## Mn3GaN (Pm-3m)
r2SCAN meta-GGA results
net moment: 8.45 μB/formula unit

## YMgAlGeO6 (C2/c)
r2SCAN meta-GGA results
magnetic moment per formula unit: 0.00 μB

## Sr3HfMn2O9 (P-3m1)
SCAN0 results
total magnetic moment: 0.00 μB/formula unit

## CsCo2PuBr8 (R-3)
r2SCAN+U+rVV10 results
magnetic moment: 0.00 μB per formula unit